r²SCAN+rVV10 gives Rb3AcSb2Se6 (space group C2/m) a mean Bader atomic volume of rubidium of 29.0 Å3, a mean Bader atomic volume of actinium of 26.0 Å3, a mean Bader atomic volume of antimony of 23.1 Å3 and a mean Bader atomic volume of selenium of 38.0 Å3.

r²SCAN+rVV10 predicts that Sr5Ge2Sb2 (space group Cmce, #64) has a mean Bader atomic volume of strontium of 22.0 Å3, a mean Bader atomic volume of germanium of 42.6 Å3 and a mean Bader atomic volume of antimony of 54.6 Å3.

r2SCAN gives Hf5Rh6In (space group Immm) a mean Bader atomic volume of hafnium of 13.0 Å3, a mean Bader atomic volume of rhodium of 20.5 Å3 and a mean Bader atomic volume of indium of 17.2 Å3.

r²SCAN+rVV10 gives RhY4TeSe2 (space group P2/m, #10) a mean Bader atomic volume of yttrium of 16.2 Å3, a mean Bader atomic volume of rhodium of 33.9 Å3, a mean Bader atomic volume of tellurium of 37.8 Å3 and a mean Bader atomic volume of selenium of 33.1 Å3.

r2SCAN gives calcium protactinium plutonium oxide (Ca2PaPuO8) (space group Cmmm, #65) a mean Bader atomic volume of calcium of 11.8 Å3, a mean Bader atomic volume of protactinium of 16.9 Å3, a mean Bader atomic volume of plutonium of 13.3 Å3 and a mean Bader atomic volume of oxygen of 15.5 Å3.

r2SCAN predicts that hafnium zirconium tin nitride (HfZrSnN) (space group P-6m2, #187) has a mean Bader atomic volume of hafnium of 14.0 Å3, a mean Bader atomic volume of zirconium of 14.8 Å3, a mean Bader atomic volume of tin of 26.7 Å3 and a mean Bader atomic volume of nitrogen of 12.4 Å3.

r2SCAN predicts that CaGaSi (space group P-6m2) has a mean Bader atomic volume of calcium of 14.5 Å3, a mean Bader atomic volume of gallium of 23.3 Å3 and a mean Bader atomic volume of silicon of 26.4 Å3.

r2SCAN predicts that MgHfPdZn intermetallic (space group F-43m, #216) has a mean Bader atomic volume of magnesium of 5.6 Å3, a mean Bader atomic volume of hafnium of 15.3 Å3, a mean Bader atomic volume of palladium of 26.5 Å3 and a mean Bader atomic volume of zinc of 20.4 Å3.

r2SCAN predicts that Sc3PtGa2 intermetallic (space group P4/mmm, #123) has a mean Bader atomic volume of scandium of 11.4 Å3, a mean Bader atomic volume of platinum of 26.8 Å3 and a mean Bader atomic volume of gallium of 24.6 Å3.

r2SCAN gives Ba2Au3Sn4Bi (space group P-4m2) a mean Bader atomic volume of barium of 28.3 Å3, a mean Bader atomic volume of gold of 29.4 Å3, a mean Bader atomic volume of tin of 26.2 Å3 and a mean Bader atomic volume of bismuth of 31.5 Å3.

r2SCAN gives Mg8Ir2Ag intermetallic (space group C2/m, #12) a mean Bader atomic volume of magnesium of 7.1 Å3, a mean Bader atomic volume of iridium of 49.4 Å3 and a mean Bader atomic volume of silver of 45.2 Å3.

r2SCAN gives niobium ruthenium silicide (Nb2RuSi2) (space group P4/mbm, #127) a mean Bader atomic volume of niobium of 14.3 Å3, a mean Bader atomic volume of ruthenium of 19.3 Å3 and a mean Bader atomic volume of silicon of 13.8 Å3.

r2SCAN predicts that LuOs3B2 (space group P6/mmm) has a mean Bader atomic volume of lutetium of 13.3 Å3, a mean Bader atomic volume of osmium of 17.0 Å3 and a mean Bader atomic volume of boron of 7.2 Å3.

r2SCAN predicts that calcium cadmium oxide (CaCd5O6) (space group C2/m, #12) has a mean Bader atomic volume of calcium of 11.1 Å3, a mean Bader atomic volume of cadmium of 14.1 Å3 and a mean Bader atomic volume of oxygen of 12.7 Å3.

r2SCAN gives HfTiPd4Zn2 intermetallic (space group P4/mmm, #123) a mean Bader atomic volume of hafnium of 12.7 Å3, a mean Bader atomic volume of titanium of 9.8 Å3, a mean Bader atomic volume of palladium of 18.8 Å3 and a mean Bader atomic volume of zinc of 12.6 Å3.

r2SCAN predicts that calcium nickel silver nitride (Ca2NiAgN) (space group P4/mmm, #123) has a mean Bader atomic volume of calcium of 13.5 Å3, a mean Bader atomic volume of nickel of 18.4 Å3, a mean Bader atomic volume of silver of 31.3 Å3 and a mean Bader atomic volume of nitrogen of 14.1 Å3.

r2SCAN predicts that radium mercury fluoride (RaHgF4) (space group C2/c, #15) has a mean Bader atomic volume of radium of 27.9 Å3, a mean Bader atomic volume of mercury of 20.3 Å3 and a mean Bader atomic volume of fluorine of 16.2 Å3.

r2SCAN predicts that potassium sodium tin fluoride (KNa2SnF8) (space group P2/m, #10) has a mean Bader atomic volume of potassium of 20.1 Å3, a mean Bader atomic volume of sodium of 8.4 Å3, a mean Bader atomic volume of tin of 9.3 Å3 and a mean Bader atomic volume of fluorine of 17.0 Å3.

r2SCAN predicts that CrFePt2 (space group I-4m2) has a mean Bader atomic volume of chromium of 10.0 Å3, a mean Bader atomic volume of iron of 10.6 Å3 and a mean Bader atomic volume of platinum of 18.2 Å3.

r2SCAN predicts that SrPd3Sn intermetallic (space group Imma, #74) has a mean Bader atomic volume of strontium of 20.2 Å3, a mean Bader atomic volume of palladium of 23.6 Å3 and a mean Bader atomic volume of tin of 22.9 Å3.

r²SCAN+rVV10 gives barium silver bismuth antimonide (BaAg2BiSb) (space group P4/nmm, #129) a mean Bader atomic volume of barium of 28.3 Å3, a mean Bader atomic volume of silver of 23.2 Å3, a mean Bader atomic volume of bismuth of 32.4 Å3 and a mean Bader atomic volume of antimony of 31.7 Å3.

r2SCAN predicts that barium molybdenum oxide (Ba2MoO5) (space group Pna2_1, #33) has a mean Bader atomic volume of barium of 22.9 Å3, a mean Bader atomic volume of molybdenum of 8.7 Å3 and a mean Bader atomic volume of oxygen of 13.8 Å3.

r2SCAN predicts that La2PdIn intermetallic (space group P4/mmm, #123) has a mean Bader atomic volume of lanthanum of 24.2 Å3, a mean Bader atomic volume of palladium of 27.8 Å3 and a mean Bader atomic volume of indium of 34.8 Å3.

r²SCAN+rVV10 predicts that La5NSe4 (space group I4/mmm, #139) has a mean Bader atomic volume of lanthanum of 23.3 Å3, a mean Bader atomic volume of nitrogen of 20.1 Å3 and a mean Bader atomic volume of selenium of 31.9 Å3.